Simulation summary

crystal; symmetry; theory; result
Nb3Bi; Pm-3n; r2SCAN meta-GGA; "volume of the unit cell 153.6 Å³; number of atoms in the cell 8"
triclinic Au₃ScO₆; P1̄, #2; r2SCAN meta-GGA; "volume of the unit cell 134.9 Å³; number of atoms in the cell 10"
orthorhombic ordered Ta₁.₅Nb₁.₅Si₂; Amm2, #38; MACE-MPA-0 (machine-learned potential); "volume of the unit cell 308.8 Å³; number of atoms in the cell 20"
SrZnSn2; P21/m; PET-MAD-S 1.6 (machine-learned potential); volume of the unit cell (Z = 2) 219.0 Å³
SrPd; R-3m; r2SCAN meta-GGA; "volume of the unit cell (hexagonal axes, 12 atoms) 409.5 Å³; volume per atom 34.13 Å³"
rhombohedral Sc₈Al₃InSe₄; R3̄m, #166; DFT (PBEsol); "volume of the unit cell (hexagonal axes) 998.1 Å³; number of atoms in the cell 48"
MgZn4Se2Te3; I-4m2; r2SCAN meta-GGA; "volume of the unit cell 538.3 Å³; number of formula units Z 2"
rhombohedral ZnCrO₃; R3̄, #148; r2SCAN meta-GGA; volume of the unit cell (hexagonal axes, Z = 6) 294.3 Å³
monoclinic Y₂AlN₃; C2/m, #12; r2SCAN meta-GGA; "volume of the unit cell 312.2 Å³; number of atoms in the cell 24"
hexagonal BAlN₂; P6̄m2, #187; SevenNet-l3i5+D3(BJ) (machine-learned potential); volume of the unit cell (Z = 1) 40.44 Å³
tetragonal LiVO₂; I4₁/amd, #141; r²SCAN+U; volume of the unit cell (Z = 4) 140.5 Å³
orthorhombic CsAuZnTe₂; Cmme, #67; DFT (PBEsol); volume of the unit cell (20 atoms) 667.3 Å³
rhombohedral CaZnPH; R3̄m, #166; HSE06 hybrid DFT; "volume of the unit cell (hexagonal axes) 403.5 Å³; number of formula units Z 6"
trigonal MgBeCd₄Se₆; P3m1, #156; DFT (PBEsol); "volume of the unit cell (Z = 1) 311.3 Å³; volume per atom 25.94 Å³"
cubic CrAu₃; Pm3̄m, #221; r2SCAN meta-GGA; "volume of the unit cell 68.37 Å³; number of formula units Z 1"
monoclinic Pd₂GaTe; P2₁/c, #14; r2SCAN meta-GGA; "volume of the unit cell 304.6 Å³; number of formula units Z 4; volume per atom 19.04 Å³"